Calculated properties

Rb2TbTmTe4 (P2/m) / r²SCAN+rVV10 / electron density of states mass: 1.1 m_e / effective density of conduction states at 300 K: 2.8e+19 per cm³ / distance to the next conduction band: 0.01 eV / hole mass: 0.51 m_e / hole density of states mass: 1.0 m_e / effective density of valence states at 300 K: 2.7e+19 per cm³
tetragonal K4Li2TiGe4O13 (#104) / r2SCAN / electron density of states mass: 0.72 m_e / effective density of conduction states at 300 K: 1.5e+19 per cm³ / distance to the next conduction band: 0.12 eV / hole mass: 10 m_e / hole density of states mass: 15 m_e / effective density of valence states at 300 K: 1.5e+21 per cm³
monoclinic C10H14ClN5O4 (#11) / r²SCAN+rVV10 / electron density of states mass: 8.1 m_e / effective density of conduction states at 300 K: 5.8e+20 per cm³ / distance to the next conduction band: 0.00 eV / hole mass: 18 m_e / hole density of states mass: 12 m_e / effective density of valence states at 300 K: 1.1e+21 per cm³
C13H11CuN3O2S (P-1) / r²SCAN+rVV10 / electron density of states mass: 12 m_e / effective density of conduction states at 300 K: 1e+21 per cm³ / distance to the next conduction band of its spin: 0.18 eV / distance to the conduction bottom of the other spin: 0.58 eV / hole mass: 41 m_e / hole density of states mass: 12 m_e
monoclinic TlSr2NbO6 (#14) / r2SCAN / electron density of states mass: 0.49 m_e / effective density of conduction states at 300 K: 8.5e+18 per cm³ / distance to the next conduction band: 0.00 eV / hole mass: 2.1 m_e / hole density of states mass: 4.5 m_e / effective density of valence states at 300 K: 2.4e+20 per cm³
triclinic C14H14BrNO3 (#2) / r²SCAN+rVV10 / electron density of states mass: 7.2 m_e / effective density of conduction states at 300 K: 4.8e+20 per cm³ / distance to the next conduction band: 0.12 eV / hole mass: 15 m_e / hole density of states mass: 14 m_e / effective density of valence states at 300 K: 1.3e+21 per cm³
Tl2WCl6 (I4/mmm) / r²SCAN+U+rVV10 / electron density of states mass: 2.1 m_e / effective density of conduction states at 300 K: 7.4e+19 per cm³ / distance to the next conduction band of its spin: 0.97 eV / hole mass: 2.5 m_e / hole density of states mass: 4.2 m_e / effective density of valence states at 300 K: 2.1e+20 per cm³
monoclinic C15H14FNO2 (#5) / r²SCAN+rVV10 / electron density of states mass: 3.6 m_e / effective density of conduction states at 300 K: 1.7e+20 per cm³ / distance to the next conduction band: 0.01 eV / hole mass: 7.7 m_e / hole density of states mass: 8.3 m_e / effective density of valence states at 300 K: 6e+20 per cm³
orthorhombic AgAl11O17 (#63) / r2SCAN / electron density of states mass: 0.72 m_e / effective density of conduction states at 300 K: 1.5e+19 per cm³ / distance to the next conduction band: 0.00 eV / hole mass: 11 m_e / hole density of states mass: 18 m_e / effective density of valence states at 300 K: 1.8e+21 per cm³
PbMgCdF6 (P-31c) / r2SCAN / electron density of states mass: 0.68 m_e / effective density of conduction states at 300 K: 1.4e+19 per cm³ / distance to the next conduction band: 0.76 eV / hole mass: 1.4 m_e / hole density of states mass: 2.2 m_e / effective density of valence states at 300 K: 8e+19 per cm³
monoclinic K2PdBr4Cl2 (#12) / r²SCAN+rVV10 / electron density of states mass: 1.1 m_e / effective density of conduction states at 300 K: 2.8e+19 per cm³ / distance to the next conduction band: 0.89 eV / hole mass: 1.2 m_e / hole density of states mass: 2.2 m_e / effective density of valence states at 300 K: 8.3e+19 per cm³
monoclinic TlYSi2O6 (#15) / r2SCAN / electron density of states mass: 2.0 m_e / effective density of conduction states at 300 K: 7e+19 per cm³ / distance to the next conduction band: 0.03 eV / hole mass: 1.8 m_e / hole density of states mass: 3.9 m_e / effective density of valence states at 300 K: 2e+20 per cm³
orthorhombic K2RhS2 (#71) / r2SCAN / electron density of states mass: 2.2 m_e / effective density of conduction states at 300 K: 8.2e+19 per cm³ / distance to the next conduction band of its spin: 0.16 eV / hole mass: 2.3 m_e / hole density of states mass: 9.4 m_e / effective density of valence states at 300 K: 7.2e+20 per cm³
monoclinic Cs2ReO2S2 (#15) / r²SCAN+rVV10 / electron density of states mass: 11 m_e / effective density of conduction states at 300 K: 9.3e+20 per cm³ / distance to the next conduction band of its spin: 0.00 eV / hole mass: 11 m_e / hole density of states mass: 9.9 m_e / effective density of valence states at 300 K: 7.8e+20 per cm³
hexagonal Cs4Li2BiSb (#187) / r²SCAN+rVV10 / electron density of states mass: 0.20 m_e / effective density of conduction states at 300 K: 2.2e+18 per cm³ / distance to the next conduction band: 1.19 eV / hole mass: 2.3 m_e / hole density of states mass: 3.6 m_e / effective density of valence states at 300 K: 1.7e+20 per cm³
C5H7N3S (P21/c) / r²SCAN+rVV10 / electron density of states mass: 4.4 m_e / effective density of conduction states at 300 K: 2.3e+20 per cm³ / distance to the next conduction band: 0.00 eV / hole mass: 9.7 m_e / hole density of states mass: 12 m_e / effective density of valence states at 300 K: 9.9e+20 per cm³
orthorhombic Y3ONTe2 (#62) / r2SCAN / electron density of states mass: 3.4 m_e / effective density of conduction states at 300 K: 1.6e+20 per cm³ / distance to the next conduction band: 0.00 eV / hole mass: 0.46 m_e / hole density of states mass: 1.9 m_e / effective density of valence states at 300 K: 6.5e+19 per cm³
L-cysteine form I (C3H7NO2S) / r²SCAN+rVV10 / electron density of states mass: 4.8 m_e / effective density of conduction states at 300 K: 2.7e+20 per cm³ / distance to the next conduction band: 0.00 eV / hole mass: 12 m_e / hole density of states mass: 16 m_e / effective density of valence states at 300 K: 1.6e+21 per cm³
AgPS2 (C2/c) / r2SCAN / electron density of states mass: 2.6 m_e / effective density of conduction states at 300 K: 1.1e+20 per cm³ / distance to the next conduction band: 0.11 eV / hole mass: 1.2 m_e / hole density of states mass: 1.2 m_e / effective density of valence states at 300 K: 3.2e+19 per cm³
trigonal LaRh2O6 (#162) / r2SCAN / electron density of states mass: 8.8 m_e / effective density of conduction states at 300 K: 6.5e+20 per cm³ / distance to the next conduction band of its spin: 0.11 eV / hole mass: 1.9 m_e / hole density of states mass: 6.1 m_e / effective density of valence states at 300 K: 3.8e+20 per cm³
RbI2 (I4/mmm) / r²SCAN+rVV10 / electron density of states mass: 1.3 m_e / effective density of conduction states at 300 K: 3.9e+19 per cm³ / distance to the next conduction band: 2.08 eV / hole mass: 0.83 m_e / hole density of states mass: 4.8 m_e / effective density of valence states at 300 K: 2.7e+20 per cm³
lepidocrocite (iron(III) oxyhydroxide) (#63) / r²SCAN+U / electron density of states mass: 6.3 m_e / effective density of conduction states at 300 K: 3.9e+20 per cm³ / distance to the next conduction band of its spin: 0.00 eV / hole mass: 2.7 m_e / hole density of states mass: 6.7 m_e / effective density of valence states at 300 K: 4.4e+20 per cm³
rhombohedral Ca3GaN3 (#160) / r2SCAN / electron density of states mass: 0.30 m_e / effective density of conduction states at 300 K: 4.2e+18 per cm³ / distance to the next conduction band: 2.34 eV / hole mass: 4.6 m_e / hole density of states mass: 11 m_e / effective density of valence states at 300 K: 9.1e+20 per cm³
tetragonal Sr2NiH5 (#107) / r2SCAN / electron density of states mass: 1.1 m_e / effective density of conduction states at 300 K: 3.1e+19 per cm³ / distance to the next conduction band of its spin: 1.41 eV / hole mass: 2.4 m_e / hole density of states mass: 6.3 m_e / effective density of valence states at 300 K: 3.9e+20 per cm³